Simulation summary

We ran PET-OMat-S (machine-learned potential) on tetragonal Cr4Mo3 [I4/mmm, #139] and found that its conventional cell volume (14 atoms) is 188.5 Å³.
We ran DFT (PBE) on rhombohedral Ba2BiS6Ta [R-3, #148] and found that its unit cell volume (hexagonal axes, 30 atoms) is 801.5 Å³ and its volume per atom is 26.72 Å³.
We ran r2SCAN meta-GGA on Sc2Zn7 [Cmcm] and found that its unit cell volume (36 atoms) is 563.8 Å³ and its volume per atom is 15.66 Å³.
When rhombohedral Au2PdSn4 [R-3m, #166] is calculated with vdW-DF-C09, the volume of the unit cell (hexagonal axes) is 483.9 Å³ and the number of formula units Z is 3.
We ran PET-OMat-S (machine-learned potential) on rhombohedral NiO3Sn [R3c, #161] (remark: not the ground state) and found that its unit cell volume (hexagonal axes) is 342.5 Å³ and its number of atoms in the cell is 30.
When tetragonal Hf2O8TiZr [I-4, #82] is calculated with DFT-LDA, the volume of the unit cell is 251.6 Å³ and the number of formula units Z is 2.
We ran MACE-MPA-0 (machine-learned potential) on hexagonal Al3PtTi2 [P6_3/mmc, #194] and found that its unit-cell volume (12 atoms) is 190.8 Å³.
When rhombohedral LiScSeTe [R3m, #160] is calculated with r2SCAN meta-GGA, the volume of the conventional unit cell (hexagonal axes, Z = 3) is 279.1 Å³.